When P63/mmc Hf(10-10) on Ima2 Ca2Al2O5(110) is calculated with r2SCAN+rVV10 (remark: this method failed a lab check: work of separation), the work of separation is 2.18 J/m².

We ran r2SCAN+rVV10 on a tetragonal GeO2(100)/cubic CaTe(100) junction and found that its work of separation is 0.906 J/m², its shortest distance across is 2.27 Å and its interface dipole is 1.87 eV.